First-principles data

At the DFT (r2SCAN) level, orthorhombic Y2Pd2Sn in Cmmm shows an unscreened intraband plasma energy of 4.54 eV, an unscreened plasma energy (minimum over polarisation directions) of 3.14 eV, an energy of the lowest plasmon mode of 11.97 eV, a fraction of incident sunlight absorbed by an opaque specimen of 44 %, a T_lum (film thickness 10 nm) of 31 % and a hyperbolic bandwidth of 0.00 eV.
At the DFT (r2SCAN) level, Sr2RhIrSn4 in Amm2 shows an interband imaginary permittivity ε″ at 3 eV of 12 and an interband imaginary permittivity ε″ at 5 eV of 6.9.
According to r2SCAN+rVV10, monoclinic Mn2CoS2O4 in Cm (uniaxial strain ε = -0.8% along [010]) has a longest Co–neighbour distance in the first coordination sphere of 1.902 Å and a mean lateral strain ε_lat of 0.221 %.
According to DFT (r2SCAN), cubic ScZrRuCu in F-43m has a bulk modulus of 142 GPa.